Task: estimate the r2SCAN+rVV10 result for a (021)-oriented surface of ScTeSe (space group Cmcm, No. 63) (Se-terminated, with Te beneath).
Answer: tensile surface stress averaged over directions 1.0 N/m

Q: What does r2SCAN give for SnGaAg (space group Cm, No. 8)?
A: The shear modulus is 18.1 GPa, the Young's modulus is 49.8 GPa, the Poisson ratio is 0.38, the density is 7.99 g/cm³, the hydrostatic bulk modulus is 67.3 GPa and the universal anisotropy index is 1.2.